Formula  Symmetry  Case  Theory  Remark  ΔH_f [eV/atom]
OsTe2  Pa-3  -  optB88-vdW  -  -0.04
stannite Cu2HgSnSe4  I-42m  -  BLYP  doubtful: it includes the strain energy of another functional's geometry  -0.23
Ca3PdAs2  Pnma  -  r²SCAN  -  -1.22
wurtsalt ZnZrN2  -  -  HSE  -  -1.02
tetragonal Ti2Sn3  P4/m  -  GGA-PBEsol  -  -0.18
Sc2RuAl4Ge2  I4/mmm  -  r²SCAN  -  -0.67
tetragonal ThPt2B2C  I4/mmm  -  PET-MAD-S 1.6 (machine-learned potential)  -  -0.75
monoclinic C14H15NO7  P2_1  -  r²SCAN+rVV10  -  -0.35
monoclinic Mn4Bi3  C2/m  -  GGA-PBEsol  -  0.33
monoclinic LaBi3Ge3Se3S9  Cc  -  r²SCAN  -  -0.66
cubic ordered PbZr0.5Ti0.5O3  Fm-3m  -  MACE-MPA-0+D3(BJ) (machine-learned potential)  -  -2.55
tetragonal Ca2Ni3IrGa4  P-4m2  -  r²SCAN  -  -0.51
Mg2AgGa3  Cmcm  -  r²SCAN  -  -0.08
tetragonal La2Ir3NiAs2P2  P-4m2  (1,1) superlattice  MACE-MPA-0 (machine-learned potential)  -  -0.87
Rb2MgIBr3  Immm  -  GGA-PBEsol  -  -1.68
tetragonal Sc2O  I4_1/amd  -  r²SCAN  -  -2.14